ZnIn2SnP4 in I-42m
functional: r²SCAN's bands fitted to HSE06's (with spin-orbit coupling)
electronic band gap used (HSE06 hybrid functional, spin-orbit effects included): 1.49 eV

BaSiP2 in I-42d, temperature: 600, bands: hse06, carriers: holes, doping: 19
functional: r²SCAN's bands fitted to HSE06's (with spin-orbit coupling)
electronic band gap used (HSE06 hybrid functional, spin-orbit effects included): 1.51 eV

CuScTe2 in P3m1, temperature: 900, bands: hse06, carriers: electrons, doping: 19
functional: r²SCAN's bands fitted to HSE06's (with spin-orbit coupling)
electronic band gap used (HSE06 hybrid functional, spin-orbit effects included): 0.72 eV

CuBe2GaSe4 in I-42m
functional: r²SCAN's bands fitted to HSE06's (with spin-orbit coupling)
electronic band gap used (HSE06 hybrid functional, spin-orbit effects included): 2.68 eV

Mg8ZnN6 in P63/mcm
functional: r²SCAN's bands fitted to HSE06's (with spin-orbit coupling)
electronic band gap used (HSE06 hybrid functional, spin-orbit effects included): 2.18 eV